{"compound": "Rh₃Te₂", "space_group": "Ibam", "method": "r²SCAN", "Te-site Vzz [×10²¹ V/m²]": 11.9, "Te quadrupolar asymmetry parameter ηQ": 0.07}
{"compound": "K₆AmO₆", "space_group": "R3̄", "method": "r²SCAN", "K-site Vzz [×10²¹ V/m²]": -4.72, "K quadrupolar asymmetry parameter ηQ": 0.93, "unsigned quadrupole coupling constant (QCC) of K [MHz]": 6.89, "maximum potassium nuclear quadrupole resonance (NQR) frequency [MHz]": 3.91, "O-site Vzz [×10²¹ V/m²]": 5.81, "O quadrupolar asymmetry parameter ηQ": 0.31}
{"compound": "Hg₂Ni₂OF₆", "space_group": "Fd3̄m", "method": "r2SCAN+U", "O-site Vzz [×10²¹ V/m²]": 0.006, "O quadrupolar asymmetry parameter ηQ": 0.00}
{"compound": "Y₃NiPd₂", "space_group": "P2₁/m", "method": "r²SCAN", "Ni-site Vzz [×10²¹ V/m²]": -2.95, "Ni quadrupolar asymmetry parameter ηQ": 0.69, "unsigned quadrupole coupling constant (QCC) of Ni [MHz]": 11.5, "maximum nickel nuclear quadrupole resonance (NQR) frequency [MHz]": 6.21}